Computed values

crystal & space group & system & functional & result \\
\hline
L12 TiPd3 & Pm-3m & - & PBEsol+DMFT & maximum dynamically screened moment of a d shell in the paramagnetic state 0.198 μ_B; max. d-shell μ_inst 1.603 μ_B; quasiparticle mass renormalisation 1.222 \\
Ga2Ru & Fddd & - & PBEsol+DMFT & maximum dynamically screened moment of a d shell in the paramagnetic state 0.000 μ_B; max. d-shell μ_inst 1.460 μ_B \\
Mg2NbZr3C2 & P3m1 & P3m1 order with 17% unlike pairs & PBEsol+DMFT & maximum dynamically screened moment of a d shell in the paramagnetic state 0.155 μ_B; max. d-shell μ_inst 1.726 μ_B; quasiparticle mass renormalisation 1.025 \\
GaFe6Si & P-6m2 & - & PBEsol+DMFT & maximum dynamically screened moment of a d shell in the paramagnetic state 1.484 μ_B; max. d-shell μ_inst 2.195 μ_B; quasiparticle mass renormalisation 3.707 \\